Simulation summary

Hg<sub>0.3125</sub>Mg<sub>0.6875</sub>Se/InP heterostructure on a (110) InP substrate by HSE06 + SOC → valence band step from InP to Hg<sub>0.3125</sub>Mg<sub>0.6875</sub>Se -0.555 eV, computed E<sub>g</sub>(Hg<sub>0.3125</sub>Mg<sub>0.6875</sub>Se) 1.898 eV, computed E<sub>g</sub>(InP) 1.384 eV
monoclinic ordered Al<sub>0.25</sub>Ga<sub>0.75</sub>O (C2) by r2SCAN+D4 → formation energy -1.96 eV/atom
ZnSc5S8 (F-43m) by r2SCAN → mean net atomic charge of Zn from Bader analysis 0.97 e, mean net atomic charge of Sc from Bader analysis 1.85 e, mean net atomic charge of S from Bader analysis -1.28 e
orthorhombic Sc<sub>3</sub>Mn<sub>2</sub>RhSi<sub>3</sub> (Amm2) by r2SCAN → C11 184 GPa, C12 63.6 GPa, C13 85.1 GPa, C22 191 GPa, C23 58.9 GPa, C33 221 GPa
tetragonal ZrSb<sub>2</sub> (P4/nmm) by TPSS → formation energy -0.55 eV/atom
Sr3Fe2HfO9 (P-3m1) by HSE06 → computed band gap 0.00 eV
rhombohedral ordered GeSe<sub>0.5</sub>S<sub>0.5</sub> (R3m), 300 K by r2SCAN+rVV10 → median phonon group velocity (heat-carrying modes, minimum-κ direction) 1.2 km/s, κ-weighted median phonon lifetime for transport along the least conductive direction 3.0 ps
Sr2MgWO6 (I4/m), Nd on Sr's site, in the growth that favours it most by r2SCAN with HSE06 band edges (remark: further charges may be stable) → defect formation energy at the valence band maximum (q = +1) -3.40 eV, defect formation energy at the valence band maximum (q = 0) 0.29 eV
tetragonal Ti<sub>4</sub>Nb<sub>3</sub>In (P4/mmm) by r2SCAN → mean net atomic charge of Ti from Bader analysis 0.82 e, mean net atomic charge of Nb from Bader analysis -0.70 e, mean net atomic charge of In from Bader analysis -1.17 e
tetragonal Fe<sub>5</sub>Rh<sub>2</sub>Pt (I4/mmm) by r2SCAN + SOC → magnetocrystalline anisotropy coefficient -1.17 MJ/m³, spin-only saturation magnetization μ₀M_s 2.02 T
CaC12 (P6/mmm) by r2SCAN+rVV10 → average Bader volume of Ca 16.1 Å3, average Bader volume of C 8.9 Å3
Sc3ZrZn4 (P4/mmm) by r2SCAN → K<sub>0</sub> 89 GPa